Computed values

| crystal | space group | system | functional | result |
|---|---|---|---|---|
| SrAgScSe3 | P21/m | - | HSE06 + spin-orbit coupling | undoped conductivity over relaxation time (900 K) 0.00093 ×10¹⁸ per Ω m s |
| VAuGa | P4/nmm | - | r²SCAN | mean Bader basin volume (V) 12.2 Å³; mean Bader basin volume (Au) 20.2 Å³; mean Bader basin volume (Ga) 14.0 Å³ |
| ordered Zn0.25Hg0.75Se | Amm2 | - | DFT-LDA | volume 27.9 Å³ per atom |
| Zn2SiO5 | Imm2 | - | r²SCAN shifted to the HSE06 gap | refractive index at 589 nm (along a) 1.68; refractive index at 589 nm (along b) 1.60; refractive index at 589 nm (along c) 1.62 |
| Zn3Te2Se | Cc | native Se interstitial (Se_i) | r²SCAN+rVV10 with HSE06 band edges | transition level above valence band (-1/-2) 2.20 eV; transition level below conduction band (-1/-2) 0.03 eV |
| TiNi2ZnAl4 | I4/mmm | - | r²SCAN | elastic constant (C11) 240 GPa; elastic constant (C12) 67.3 GPa; elastic constant (C13) 92.3 GPa; elastic constant (C33) 224 GPa; elastic constant (C44) 99.0 GPa; elastic constant (C66) 92.3 GPa |
| SrNi2Ir3 | P6/mmm | - | r²SCAN | bulk modulus 195 GPa |
| BiCuCr2O8 | I-4m2 | - | r²SCAN+U | energy above hull 85 meV/atom; density 5.31 g/cm³; formation energy with spin-orbit coupling -1.397 eV/atom |
| Mo7Si3 | I-4m2 | - | r²SCAN | magnetic moment 0.00 μB per atom |
| ordered Hg0.25Zn0.75S | P-43m | P-42m order | Stillinger-Weber (force field) | volume 21.2 Å³ per atom |
| Al2SiO5 | Pnnm | n-type conduction | HSE06 + spin-orbit coupling | Seebeck coefficient at 600 K (doping 1e+18 per cm³) -482 μV/K; Seebeck coefficient at 600 K (doping 1e+19 per cm³) -287 μV/K; Seebeck coefficient at 600 K (doping 1e+20 per cm³) -116 μV/K |
| PuBr2Cl6 | C2/c | - | r²SCAN+rVV10 | electron mass (at 4° from c) 16 m_e |
| VNi | Pm-3m | - | DFT-LDA | magnetic moment 0.00 μB per atom |
| CaCrNiAs2 | I-4m2 | - | r²SCAN | shear modulus 24.0 GPa; Young's modulus 64.7 GPa; Poisson ratio 0.35; density 5.47 g/cm³; hydrostatic bulk modulus 67.9 GPa; universal anisotropy index 3.1 |
| Cs2Rb2KCuSb2 | R-3m | - | r²SCAN+rVV10 | theoretical band gap 1.31 eV |
| Ni5SnB | P4/mmm | - | r²SCAN | formation energy -0.14 eV per atom |